Calculated properties

With PET-OMat-S (machine-learned potential), we obtain for Co$_{5}$AuSn$_{2}$ (space group Amm2, No. 38) a conventional cell volume (16 atoms) of 224.0 Å³.
Calculations on C14 ZrAl2 (space group P63/mmc) with B3LYP yield a cell volume (Z = 4) of 214.6 Å³.
With r2SCAN+rVV10, we obtain for FeB-type ThSi a unit-cell volume of 193.4 Å³ and a number of atoms in the cell of 8.
With MACE-MPA-0 (machine-learned potential), we obtain for laffittite (AgHgAsS$_{3}$) a unit cell volume of 568.9 Å³ and a number of formula units Z of 4.
With PET-MAD-S 1.6 (machine-learned potential), we obtain for PbSi$_{2}$Ge$_{3}$ (space group F222, No. 22) a cell volume of 589.5 Å³ and a number of formula units Z of 4.
With SG4, we obtain for Ta$_{3}$Nb$_{2}$CN$_{4}$ (space group P3m1, No. 156) a cell volume V (Z = 1) of 107.4 Å³.
With r2SCAN+U, we obtain for MoO$_{2}$F (space group I4/m, No. 87) a cell volume V of 435.5 Å³ and a number of atoms in the cell of 32.
With MACE-MPA-0 (machine-learned potential), we obtain for Hf$_{2}$FeN (space group R3m, No. 160) a unit cell volume (hexagonal axes) of 169.9 Å³ and a number of formula units Z of 3.
With r2SCAN+D4, we obtain for orthorhombic Ba$_{2}$SiO$_{4}$ (space group Pnma, No. 62) a cell volume V of 443.5 Å³ and a number of formula units Z of 4.
Calculations on In2Sb2Se3Te3 (space group P2/m) with LDA yield a conventional cell volume of 275.4 Å³ and a number of formula units Z of 1.
With PBEsol, we obtain for rhombohedral AgAlPt3O8 (space group R3m, No. 160) a unit cell volume (hexagonal axes, 39 atoms) of 456.9 Å³ and a volume per atom of 11.72 Å³.
Calculations on NaLiPbGeBr$_{6}$ (space group R3, No. 146) with GAM yield a unit-cell volume (hexagonal axes, Z = 3) of 1044 Å³.
Calculations on Cr$_{4}$Ni$_{2}$B (space group Fd$\bar{3}$m, No. 227) with PBE yield a volume of the conventional unit cell of 1211 Å³ and a number of atoms in the cell of 112.
Calculations on Cd4Zn4S7 (space group F-43m) with r2SCAN yield a cell volume V (Z = 4) of 1293 Å³ and a volume per atom of 21.55 Å³.
With r2SCAN, we obtain for AgFeAsO$_{4}$ (space group I$\bar{4}$, No. 82) a unit cell volume of 200.6 Å³ and a number of atoms in the cell of 14.
Calculations on LaCuSb$_{2}$ (space group P4/nmm, No. 129) with r2SCAN+SOC yield a unit-cell volume of 201.1 Å³, a number of atoms in the cell of 8 and a volume per atom of 25.13 Å³.
With r2SCAN, we obtain for Ca$_{2}$Pd$_{7}$P$_{4}$ (space group Pmn2$_{1}$, No. 31) a unit cell volume (26 atoms) of 430.8 Å³ and a volume per atom of 16.57 Å³.
Calculations on double perovskite Sr$_{2}$YSbO$_{6}$ with r2SCAN yield a cell volume (20 atoms) of 281.2 Å³ and a volume per atom of 14.06 Å³.
Calculations on Ba$_{2}$ScNbS$_{6}$ (space group Fm$\bar{3}$m, No. 225) with r2SCAN yield a unit-cell volume (Z = 4) of 967.8 Å³.
With vdW-DF-C09, we obtain for NbPtGa (space group F-43m) a conventional cell volume (12 atoms) of 217.7 Å³.
Calculations on ZrZnAl (space group Imma, No. 74) with r2SCAN yield a cell volume (12 atoms) of 204.4 Å³.
With PBEsol, we obtain for Cr2Se3 (space group P-31c) a unit cell volume (Z = 4) of 386.3 Å³.
Calculations on Cs$_{2}$BeMn$_{2}$S$_{4}$ (space group P4$_{2}$/nnm, No. 134) with r2SCAN+rVV10 yield a unit cell volume (18 atoms) of 450.4 Å³ and a volume per atom of 25.02 Å³.
With MACE-MPA-0 (machine-learned potential), we obtain for Ga$_{2}$AlNAs$_{2}$ (space group Imm2, No. 44) (remark: doubtful: it relaxed to a cell whose proportions differ from the given one's by over 8%) a unit cell volume (Z = 2) of 222.0 Å³.